Calculated properties

With r²SCAN+rVV10, we obtain for InSb3 (Cmcm) a cell volume of 467.8 Å³ and a number of formula units Z of 4. Calculations on OsK2O2F4 (C2/m) with MACE-MPA-0 (machine-learned potential) yield a cell volume of 301.7 Å³, a number of formula units Z of 2 and a volume per atom of 16.76 Å³. Calculations on NpCuO4 (P21/c) with r2SCAN yield a cell volume of 154.3 Å³, a number of atoms in the cell of 12 and a volume per atom of 12.86 Å³. Calculations on Pt3CsS4 (P6/mmm) with PBEsol yield a cell volume of 211.4 Å³, a number of atoms in the cell of 8 and a volume per atom of 26.43 Å³.